r2SCAN + spin-orbit coupling run on LiSrSb (Pnma), electron transport (remark: The undoped crystal's own electrons and holes change the coefficient by 10 μV/K or more up to 10¹⁸ per cm³ at 900 K, and the second set's often at heavier doping and lower temperature too. Those values hang on the gap, and on giving electrons and holes the same relaxation time. r2SCAN usually makes a gap too narrow. HSE06 gives these bands a gap of 1.01 eV) finished: thermoelectric power (TEP) at 600 K with doping of 1e+18 per cubic centimetre = -568 μV/K, thermoelectric power (TEP) at 600 K with doping of 1e+19 per cubic centimetre = -373 μV/K, thermoelectric power (TEP) at 600 K with doping of 1e+20 per cubic centimetre = -201 μV/K, thermoelectric power (TEP) at 600 K with doping of 1e+21 per cubic centimetre = -76 μV/K
HSE06 + spin-orbit coupling run on Ba3Ge2N2 (P21/m), electrons finished: thermoelectric power (TEP) at 600 K with doping of 1e+18 per cubic centimetre = -10 μV/K, thermoelectric power (TEP) at 600 K with doping of 1e+19 per cubic centimetre = -10 μV/K, thermoelectric power (TEP) at 600 K with doping of 1e+20 per cubic centimetre = -9 μV/K, thermoelectric power (TEP) at 600 K with doping of 1e+21 per cubic centimetre = -7 μV/K
HSE06 + spin-orbit coupling run on In2S5 (Cc), electron transport finished: thermoelectric power (TEP) at 600 K with doping of 1e+18 per cubic centimetre = -444 μV/K, thermoelectric power (TEP) at 600 K with doping of 1e+19 per cubic centimetre = -252 μV/K, thermoelectric power (TEP) at 600 K with doping of 1e+20 per cubic centimetre = -94 μV/K
HSE06 + spin-orbit coupling run on HfGeTe (P4/nmm), holes finished: thermoelectric power (TEP) at 600 K with doping of 1e+21 per cubic centimetre = 1 μV/K
HSE06 + spin-orbit coupling run on CdZn3Se4 (P-43m), electrons finished: thermoelectric power (TEP) at 600 K with doping of 1e+18 per cubic centimetre = -324 μV/K, thermoelectric power (TEP) at 600 K with doping of 1e+19 per cubic centimetre = -146 μV/K, thermoelectric power (TEP) at 600 K with doping of 1e+20 per cubic centimetre = -44 μV/K
r2SCAN + spin-orbit coupling run on antiperovskite Sr3GeO (Pnma), p-type conduction (remark: The undoped crystal's own electrons and holes change the coefficient by 10 μV/K or more up to 10¹⁸ per cm³ at 600 K and up to 10¹⁹ at 900 K, and the second set's often at heavier doping and lower temperature too. Those values hang on the gap, and on giving electrons and holes the same relaxation time. r2SCAN usually makes a gap too narrow. HSE06 gives these bands a gap of 0.70 eV) finished: thermoelectric power (TEP) at 600 K with doping of 1e+18 per cubic centimetre = 495 μV/K, thermoelectric power (TEP) at 600 K with doping of 1e+19 per cubic centimetre = 324 μV/K, thermoelectric power (TEP) at 600 K with doping of 1e+20 per cubic centimetre = 160 μV/K
HSE06 + spin-orbit coupling run on InIrSe3 (R-3), electrons finished: thermoelectric power (TEP) at 600 K with doping of 1e+18 per cubic centimetre = -350 μV/K, thermoelectric power (TEP) at 600 K with doping of 1e+19 per cubic centimetre = -173 μV/K, thermoelectric power (TEP) at 600 K with doping of 1e+20 per cubic centimetre = -89 μV/K
HSE06 + spin-orbit coupling run on Zn2TeSe (I-42d), holes finished: thermoelectric power (TEP) at 600 K with doping of 1e+18 per cubic centimetre = 575 μV/K, thermoelectric power (TEP) at 600 K with doping of 1e+19 per cubic centimetre = 379 μV/K, thermoelectric power (TEP) at 600 K with doping of 1e+20 per cubic centimetre = 197 μV/K, thermoelectric power (TEP) at 600 K with doping of 1e+21 per cubic centimetre = 70 μV/K